Fe3Sn (Fm-3m, no. 225) by WC -> volume of the conventional unit cell (Z = 4) 212.9 Å³
Mn6FeIr3Ga2 (I-4m2) by r2SCAN -> volume of the conventional unit cell (24 atoms) 329.5 Å³
MnFe2B4 (Immm) by r2SCAN -> volume of the conventional unit cell 110.9 Å³, number of atoms in the cell 14
ThPtGa (P-62m, no. 189) by r2SCAN -> volume of the unit cell 191.2 Å³, number of atoms in the cell 9
lithium zinc silicate (I-42m, no. 121) by r2SCAN -> cell volume 160.0 Å³, number of atoms in the cell 16
ZnO (F-43m) by revPBE+D3(BJ) -> cell volume 96.80 Å³, number of atoms in the cell 8
zinc tin phosphide (Aem2, no. 39) by PBEsol -> conventional cell volume 715.2 Å³, number of atoms in the cell 32
perovskite YGaO3 by r2SCAN -> conventional cell volume (20 atoms) 220.5 Å³, volume per atom 11.03 Å³
TiRuCN (Pmm2) by MACE-MPA-0 (machine-learned potential) -> unit cell volume 38.95 Å³, number of atoms in the cell 4
SbTeF7 (P1, no. 1) by r2SCAN+rVV10 -> volume of the unit cell (9 atoms) 133.5 Å³
rubidium molybdate (Fd-3m, no. 227) by PET-OMAD-S (machine-learned potential) -> volume of the conventional unit cell 1082 Å³, number of atoms in the cell 56, volume per atom 19.32 Å³
NiPt (P-6m2, no. 187) by r2SCAN -> unit cell volume 26.66 Å³, number of atoms in the cell 2, volume per atom 13.33 Å³
Ta2NbC2 (R-3m) by PBEsol -> volume of the unit cell (hexagonal axes) 188.7 Å³, number of formula units Z 3, volume per atom 12.58 Å³
HgCu4S5 (I-4) by PBEsol -> volume of the unit cell (Z = 2) 365.1 Å³, volume per atom 18.25 Å³
InGa2Al3As6 (P3m1, no. 156) by r2SCAN -> unit cell volume (Z = 1) 284.6 Å³
KBaMnO4 (Pnma, no. 62) by r2SCAN+U -> volume of the unit cell 464.2 Å³, number of formula units Z 4, volume per atom 16.58 Å³